First-principles data

crystal	space group	functional	remark	result
orthorhombic KVOF3	No. 62	r²SCAN+U	-	total magnetic moment 0.00 μB/formula unit
orthorhombic MgVO3	No. 63	PBEsol+U	other calculations of this phase find no net moment	total spin moment per formula unit 1.0 μB
cubic HfTi3C4	No. 221	r²SCAN+rVV10	-	magnetic moment 0.00 μB/formula unit
monoclinic CsLaSnSe4	No. 4	r²SCAN+rVV10	-	magnetic moment 0.00 μB per formula unit